DFT results

Calculations on Cd2SnGeP4 (I-4) with HSE yield an electronic contribution to the dielectric constant of 9.82, a real part of the refractive index of 3.13, a birefringence magnitude of 0.029, a below-gap reflectance of 0.266 and an electronic polarizability of 34.2 Å³ per formula unit.

With r²SCAN, we obtain for orthorhombic Ta2WMo3 (Cmmm) a Re(ε) at 633 nm of -2.8 and an imaginary relative permittivity (2nk) at 633 nm of 20.